Simulation summary

1. rhombohedral Y4AgAu2 (space group R-3m): r2SCAN energy above the convex hull 94 meV atom⁻¹, cohesive energy (E_coh) 4.32 eV/atom, total DOS at the Fermi energy 0.84 per eV per atom, unenhanced Sommerfeld coefficient γ 13.79 mJ/(mol K²), mass density 7.91 g/cc, DFT+SOC formation energy -0.607 eV/atom
2. rhombohedral LaHf2Zn9 (space group R-3m): r2SCAN energy above the convex hull 10 meV atom⁻¹, cohesive energy (E_coh) 2.80 eV/atom, total DOS at the Fermi energy 0.48 per eV per atom, unenhanced Sommerfeld coefficient γ 13.7 mJ/(mol K²), mass density 8.91 g/cc, DFT+SOC formation energy -0.308 eV/atom
3. hexagonal Hf3CuAl3Si2 (space group P-62m): r2SCAN energy above the convex hull 42 meV atom⁻¹, cohesive energy (E_coh) 5.36 eV/atom, total DOS at the Fermi energy 0.20 per eV per atom, unenhanced Sommerfeld coefficient γ 4.14 mJ/(mol K²), mass density 8.44 g/cc, DFT+SOC formation energy -0.574 eV/atom
4. orthorhombic VW2Mo (space group Immm): r2SCAN energy above the convex hull 7 meV atom⁻¹, cohesive energy (E_coh) 6.65 eV/atom, total DOS at the Fermi energy 0.43 per eV per atom, unenhanced Sommerfeld coefficient γ 4.04 mJ/(mol K²), mass density 14.09 g/cc, DFT+SOC formation energy -0.086 eV/atom
5. hexagonal BaIr3Ge2 (space group P6/mmm): r2SCAN energy above the convex hull 90 meV atom⁻¹, cohesive energy (E_coh) 5.69 eV/atom, total DOS at the Fermi energy 0.30 per eV per atom, unenhanced Sommerfeld coefficient γ 4.32 mJ/(mol K²), mass density 12.93 g/cc, DFT+SOC formation energy -0.468 eV/atom
6. orthorhombic BaMgAuZn2 (space group Imm2): r2SCAN energy above the convex hull 75 meV atom⁻¹, cohesive energy (E_coh) 2.40 eV/atom, total DOS at the Fermi energy 0.60 per eV per atom, unenhanced Sommerfeld coefficient γ 7.10 mJ/(mol K²), mass density 6.87 g/cc, DFT+SOC formation energy -0.386 eV/atom
7. orthorhombic Ho5Pd2In4 (space group Pbam): r2SCAN energy above the convex hull 0.0 meV atom⁻¹, total DOS at the Fermi energy 0.58 per eV per atom, unenhanced Sommerfeld coefficient γ 15.1 mJ/(mol K²), mass density 9.50 g/cc
8. rhombohedral Y2Hf2Ir3 (space group R-3m): r2SCAN energy above the convex hull 0.0 meV atom⁻¹, cohesive energy (E_coh) 7.01 eV/atom, total DOS at the Fermi energy 0.31 per eV per atom, unenhanced Sommerfeld coefficient γ 5.04 mJ/(mol K²), mass density 12.61 g/cc, DFT+SOC formation energy -0.963 eV/atom
9. orthorhombic V2FeRh3 (space group Cmmm): r2SCAN energy above the convex hull 0.0 meV atom⁻¹, cohesive energy (E_coh) 5.44 eV/atom, total DOS at the Fermi energy 0.60 per eV per atom, unenhanced Sommerfeld coefficient γ 8.40 mJ/(mol K²), mass density 9.67 g/cc
10. AgAl8 (space group I4/mmm): r2SCAN energy above the convex hull 35 meV atom⁻¹, cohesive energy (E_coh) 3.49 eV/atom, total DOS at the Fermi energy 0.32 per eV per atom, unenhanced Sommerfeld coefficient γ 6.84 mJ/(mol K²), mass density 3.70 g/cc
11. rhombohedral Rb3CrNp3Se8 (space group R-3m): r2SCAN+rVV10 energy above the convex hull 43 meV atom⁻¹, cohesive energy (E_coh) 4.39 eV/atom, total DOS at the Fermi energy 0.18 per eV per atom, unenhanced Sommerfeld coefficient γ 6.3 mJ/(mol K²), mass density 5.77 g/cc, DFT+SOC formation energy -1.497 eV/atom
12. orthorhombic Pt6Cu5Sn (space group Cmmm): r2SCAN energy above the convex hull 0.0 meV atom⁻¹, cohesive energy (E_coh) 5.00 eV/atom, total DOS at the Fermi energy 0.42 per eV per atom, unenhanced Sommerfeld coefficient γ 11.9 mJ/(mol K²), mass density 15.77 g/cc, DFT+SOC formation energy -0.240 eV/atom